Simulation summary

Q: What does r2SCAN+rVV10 give for In₃SbTe₃ (space group Cm)?
A: The unit cell volume (14 atoms) is 503.6 Å³ and the volume per atom is 35.97 Å³.

Q: What does PBE+D3(BJ) give for Cd₄SO₃ (space group P4̄3m)?
A: The unit cell volume is 148.5 Å³, the number of formula units Z is 1 and the volume per atom is 18.56 Å³.

Q: What does PBEsol give for TlSbF8 (space group Amm2)?
A: The unit cell volume (Z = 2) is 275.7 Å³.

Q: What does PBE give for BaTa₂O₆ (space group Pbam)?
A: The unit cell volume (Z = 2) is 256.7 Å³ and the volume per atom is 14.26 Å³.

Task: estimate the MACE-MPA-0+D3(BJ) (machine-learned potential) result for TlGaO₂Cl₂ (space group C2/c).
Answer: unit cell volume 453.1 Å³ and number of atoms in the cell 24

Task: estimate the r2SCAN+D3(BJ) result for ZrSn₂Se₆ (space group C2/m).
Answer: unit cell volume 473.9 Å³ and number of atoms in the cell 18

Task: estimate the r2SCAN+rVV10 result for delta-Al3Ni2 (space group P-3m1).
Answer: unit cell volume 67.21 Å³, number of formula units Z 1 and volume per atom 13.44 Å³

Q: What does r2SCAN give for CuIrO₄ (space group Cmmm)?
A: The unit cell volume (Z = 2) is 122.8 Å³.